Q: What does r2SCAN+rVV10 give for Ir(111) bonded to NaCl(110) (rock salt structure) (remark: this method failed a lab check: a work of adhesion's change between two substrates)?
A: The ideal work of separation is 0.63 J/m2, the adhesion energy Wad (capped at twice the metal's surface energy) is 0.63 J/m2 and the contact angle is 142 degrees.

Q: What does r2SCAN give for CaMg6In2 (space group P4/mmm, #123)?
A: The ρλ figure of merit along the worst transport axis is 23.2 ×10⁻¹⁶ Ω m².

Q: What does r2SCAN give for NiRu63 (space group Fmm2, #42)?
A: The magnetic moment per atom is 0.0 μB per atom.

Q: What does r2SCAN give for Cu2AuInS4 (space group I-42m)?
A: The In quadrupolar coupling magnitude is 89.3 MHz, the highest pure quadrupole resonance frequency of indium is 14.9 MHz, the Vzz(S) is -4.21 ×10²¹ V/m², the ηQ(S) is 0.38, the S quadrupolar coupling magnitude is 7.07 MHz and the highest pure quadrupole resonance frequency of sulfur is 3.62 MHz.